Calculated properties

Within r2SCAN, La3Ni8Al (R3m) is found to have a worst-axis ρ_0λ of 38.4 ×10⁻¹⁶ Ω m².
Within r2SCAN, W₂Mo₃Si₃ (Ibam, no. 72) is found to have a worst-axis ρ_0λ of 17.8 ×10⁻¹⁶ Ω m².
Sc₃HfC₂Se₂ (P3m1, no. 156) was studied in r2SCAN, where its worst-axis ρ_0λ equals 357 ×10⁻¹⁶ Ω m².
Within r2SCAN+rVV10, LaGaP (C2/m) is found to have a worst-axis ρ_0λ of 55.2 ×10⁻¹⁶ Ω m².